Computed values

crystal	space group	case	functional	remark	result
Mg6ZnAl2	P-62m	-	r2SCAN	-	L* value 93; a* 0.00; CIE 1976 b* coordinate -1; C* (CIELAB color) 1
Pt2PdBa6	P-31m, trigonal	-	r2SCAN+rVV10	metallic, and in good metals electrons carry most of the heat	ratio of bulk modulus to shear modulus 2.53; longitudinal acoustic velocity 2.06 km/s; sound velocity vT (shear mode) 1.05 km/s; average sound velocity 1.17 km/s; Debye characteristic temperature 98 K; glass limit of κ_lat 0.18 W/mK
MnLaC	P4/nmm, tetragonal	-	r2SCAN+rVV10	-	interband ε2 at 0.5 eV 38; interband ε2 at 0.75 eV 34; interband ε2 at 1 eV 30; interband ε2 at 1.25 eV 26; interband ε2 at 1.5 eV 22; interband ε2 at 2 eV 14
NiPtIrZr	Pmmm, orthorhombic	-	HSE06	-	lowest ω_opt(Γ) (< 0 if imaginary) 122.1 cm⁻¹
Sn4Cu4Zr3	I-42m, tetragonal	-	r2SCAN	-	computed band gap in the presence of spin-orbit coupling 0.00 eV
monolayer GaTe on Ti(10-11)	-	-	r2SCAN+rVV10	the sheet didn't stay whole	unrelaxed work of separation W_sep 2.60 J m-2; interlayer distance 2.19 Å; WF of the contact 3.94 eV; E_vac(with sheet) − E_vac(without sheet) 0.560 eV
VTiKF6	C2/c, monoclinic	-	r2SCAN+U	-	volume per atom 16 Å3/atom
Y6Ge2Te3Se	C2/m	-	r2SCAN+rVV10	-	Fermi-level density of states g(EF) in the presence of SOC 0.33 per eV per atom
Tl2TeO3	P2_1/c, monoclinic	-	DD-r2SCANH with spin-orbit coupling	-	excess of the smallest direct bandgap over the fundamental bandgap at the DD-r2SCANH level 0.02 eV
bilayer with LaOI on top of BiOBr	-	-	HSE06 with r2SCAN's spin-orbit shift	-	computed band gap Eg of the bottom layer 3.08 eV; computed band gap Eg of the top layer 4.50 eV
AuAg14Cu	Amm2, orthorhombic	-	r2SCAN	-	electronic DOS at the Fermi energy 0.23 per eV per atom
Li3MnH7	Cm	-	r2SCAN	-	splitting between the top valence band and the next same-spin band 0.70 eV
KNa2P	Pmmn	(100) surface, 14.7 Å film	r2SCAN+rVV10	-	VBM depth below vacuum 3.3 eV
Re2WZrN6	Cmcm, orthorhombic	-	HSE06	-	computed direct band gap 0.48 eV
cubic In5AgS8	-	holes	HSE06+SOC	-	Seebeck coefficient (1e+18 cm⁻³ doping, 300 K) 749 uV/K; Seebeck coefficient (1e+19 cm⁻³ doping, 300 K) 551 uV/K; Seebeck coefficient (1e+20 cm⁻³ doping, 300 K) 352 uV/K; Seebeck coefficient (1e+21 cm⁻³ doping, 300 K) 155 uV/K
Ba2CaB2Se6	C2/m	-	SevenNet-l3i5+D3(BJ) (machine-learned potential)	-	bulk modulus B 32 GPa
GaCuAu	P3m1, trigonal	-	MACE-MPA-0 (machine-learned potential)	-	lowest ω_opt(Γ) (< 0 if imaginary) 44.97 cm⁻¹
AlGaZn3	P6_3mc, hexagonal	-	r2SCAN	-	interband ε2 at 0.5 eV 157; interband ε2 at 0.75 eV 129; interband ε2 at 1 eV 121; interband ε2 at 1.25 eV 107; interband ε2 at 1.5 eV 54; interband ε2 at 2 eV 17
GaInTi2	P4/mmm, tetragonal	-	AM05	-	computed band gap 0.0 eV
Ni4CuAgAl2	Cmmm	-	HSE06	-	isotropic aggregate VP 5.625 km/s; S-wave velocity of the polycrystalline material 2.839 km/s; θD from elastic constants 412.8 K
Ir5Cr (10-10) surface	P-62m, hexagonal	4.1-Å-thick slab	r2SCAN	-	computed band gap 0.0 eV
rutile GeO2	P42/mnm	electrons	HSE06+SOC	-	Seebeck coefficient (1e+18 cm⁻³ doping, 900 K) -472 uV/K; Seebeck coefficient (1e+19 cm⁻³ doping, 900 K) -277 uV/K; Seebeck coefficient (1e+20 cm⁻³ doping, 900 K) -110 uV/K
InAu2LaO4	P-3m1, trigonal	-	SevenNet-0 (machine-learned potential)	-	volume per atom 18 Å3/atom
Fe5Mo	P-62m, hexagonal	-	PBEsol	-	enthalpy of formation 0.0 eV/atom